First-principles data

- Cs2PbF6 (P-3m1): DFT (r2SCAN) magnetic moment 0.0 Bohr magnetons per atom
- AuYSb<sub>2</sub> (P4/nmm): DFT (r2SCAN) magnetic moment 0.0 Bohr magnetons per atom
- Co<sub>3</sub>O<sub>4</sub> (cobalt(II,III) oxide) (I222): r2SCAN+U magnetic moment 0.0 Bohr magnetons per atom
- RhMn<sub>2</sub>LiN (P4/mmm): DFT (r2SCAN) magnetic moment 0.0 Bohr magnetons per atom